compound, symmetry, functional, remark, result
MgRu2Sn, Fm-3m, r²SCAN, -, elastic constant (C11) 257 GPa; elastic constant (C12) 133 GPa; elastic constant (C44) 113 GPa
tetragonal VCr3Pd12, "P4/mmm, no. 123", r²SCAN, -, elastic constant (C11) 216 GPa; elastic constant (C12) 150 GPa; elastic constant (C13) 148 GPa; elastic constant (C33) 216 GPa; elastic constant (C44) 93.8 GPa; elastic constant (C66) 100 GPa
orthorhombic K3AuGe4, "Pmmn, no. 59", r²SCAN, -, elastic constant (C11) 34.3 GPa; elastic constant (C12) 13.5 GPa; elastic constant (C13) 8.2 GPa; elastic constant (C22) 27.7 GPa; elastic constant (C23) 9.9 GPa; elastic constant (C33) 87.2 GPa
cubic SrScAu2, "Fm-3m, no. 225", r²SCAN, elastically unstable, elastic constant (C11) 102 GPa; elastic constant (C12) 55.1 GPa; elastic constant (C44) -8.4 GPa
monoclinic LiNb3O8 (lithium triniobate), "Cm, no. 8", r²SCAN, -, elastic constant (C44) 35.6 GPa; elastic constant (C55) 30.8 GPa; elastic constant (C66) 40.0 GPa; elastic constant (C15) -6.2 GPa; elastic constant (C25) -11.5 GPa; elastic constant (C35) 7.0 GPa
C12H8CoN2O6, C2/c, r2SCAN+rVV10, -, elastic constant (C11) 30.6 GPa; elastic constant (C12) 20.6 GPa; elastic constant (C13) 18.5 GPa; elastic constant (C22) 90.5 GPa; elastic constant (C23) 17.1 GPa; elastic constant (C33) 27.6 GPa
orthorhombic TaCoB3, "Cmcm, no. 63", r²SCAN, -, elastic constant (C11) 539 GPa; elastic constant (C12) 174 GPa; elastic constant (C13) 179 GPa; elastic constant (C22) 669 GPa; elastic constant (C23) 145 GPa; elastic constant (C33) 628 GPa
monoclinic La5Ti2O12, "C2/m, no. 12", r²SCAN, -, elastic constant (C11) 227 GPa; elastic constant (C12) 106 GPa; elastic constant (C13) 104 GPa; elastic constant (C22) 213 GPa; elastic constant (C23) 88.5 GPa; elastic constant (C33) 197 GPa
tetragonal Mn2Ni9As, "P4/mmm, no. 123", r²SCAN, -, elastic constant (C11) 266 GPa; elastic constant (C12) 154 GPa; elastic constant (C13) 150 GPa; elastic constant (C33) 263 GPa; elastic constant (C44) 120 GPa; elastic constant (C66) 127 GPa
cubic Be4TeO7, "F-43m, no. 216", r²SCAN, -, elastic constant (C11) 319 GPa; elastic constant (C12) 142 GPa; elastic constant (C44) 152 GPa
monoclinic RhBi3Te, "P21/m, no. 11", r2SCAN+rVV10, -, elastic constant (C11) 60.0 GPa; elastic constant (C12) 27.6 GPa; elastic constant (C13) 30.0 GPa; elastic constant (C22) 72.2 GPa; elastic constant (C23) 26.0 GPa; elastic constant (C33) 54.1 GPa
triclinic C24H18Cl4Mn2N12, "P-1, no. 2", r2SCAN+rVV10, -, elastic constant (C24) 1.6 GPa; elastic constant (C25) 1.0 GPa; elastic constant (C26) -0.1 GPa; elastic constant (C34) 0.5 GPa; elastic constant (C35) 5.9 GPa; elastic constant (C36) -1.4 GPa
hexagonal MgRhAs, "P-62m, no. 189", r²SCAN, -, elastic constant (C11) 226 GPa; elastic constant (C12) 94.7 GPa; elastic constant (C13) 85.2 GPa; elastic constant (C33) 209 GPa; elastic constant (C44) 21.0 GPa
orthorhombic Ba2Y2CuPtO8, "Pnma, no. 62", r²SCAN, -, elastic constant (C11) 200 GPa; elastic constant (C12) 78.7 GPa; elastic constant (C13) 92.0 GPa; elastic constant (C22) 274 GPa; elastic constant (C23) 82.4 GPa; elastic constant (C33) 212 GPa
rhombohedral ZnMn2SnO6, "R3, no. 146", r2SCAN+U, -, elastic constant (C11) 309 GPa; elastic constant (C12) 150 GPa; elastic constant (C13) 109 GPa; elastic constant (C33) 233 GPa; elastic constant (C44) 48.9 GPa; elastic constant (C14) 13.5 GPa
TaCuSn2, P4/nmm, r²SCAN, -, elastic constant (C11) 191 GPa; elastic constant (C12) 109 GPa; elastic constant (C13) 91.1 GPa; elastic constant (C33) 174 GPa; elastic constant (C66) 79.4 GPa
tetragonal Au8Al, "I4/mmm, no. 139", r²SCAN, -, elastic constant (C11) 173 GPa; elastic constant (C12) 137 GPa; elastic constant (C13) 148 GPa; elastic constant (C33) 163 GPa; elastic constant (C44) 26.2 GPa; elastic constant (C66) 12.1 GPa
monoclinic YSc2In3Se6, "C2/m, no. 12", r2SCAN+rVV10, -, elastic constant (C44) 27.5 GPa; elastic constant (C55) 27.7 GPa; elastic constant (C66) 30.0 GPa; elastic constant (C15) -11.0 GPa; elastic constant (C25) 11.3 GPa; elastic constant (C35) 0.2 GPa
tetragonal NbWMo6, "P4/mmm, no. 123", r²SCAN, -, elastic constant (C11) 423 GPa; elastic constant (C12) 218 GPa; elastic constant (C13) 157 GPa; elastic constant (C33) 480 GPa; elastic constant (C44) 102 GPa; elastic constant (C66) 162 GPa
orthorhombic Sr2CoRhIn4, "Amm2, no. 38", r²SCAN, -, elastic constant (C11) 90.2 GPa; elastic constant (C12) 54.4 GPa; elastic constant (C13) 24.9 GPa; elastic constant (C22) 81.2 GPa; elastic constant (C23) 33.6 GPa; elastic constant (C33) 56.6 GPa
Li2VO2(PO4), Pna21, r²SCAN, -, elastic constant (C44) 45.2 GPa; elastic constant (C55) 45.1 GPa; elastic constant (C66) 34.3 GPa
tetragonal LaYCu2O2Se2, "P4mm, no. 99", r²SCAN, -, elastic constant (C11) 178 GPa; elastic constant (C12) 48.2 GPa; elastic constant (C13) 58.2 GPa; elastic constant (C33) 106 GPa; elastic constant (C44) 18.6 GPa; elastic constant (C66) 45.5 GPa
Mg2CuGa8, P4/mmm, r²SCAN, -, elastic constant (C11) 92.7 GPa; elastic constant (C12) 38.2 GPa; elastic constant (C13) 58.1 GPa; elastic constant (C33) 79.1 GPa; elastic constant (C44) 9.9 GPa; elastic constant (C66) 10.6 GPa
hexagonal Hf3Zr3CuSb2, "P-62m, no. 189", r²SCAN, -, elastic constant (C11) 228 GPa; elastic constant (C12) 80.3 GPa; elastic constant (C13) 85.9 GPa; elastic constant (C33) 172 GPa; elastic constant (C44) 86.5 GPa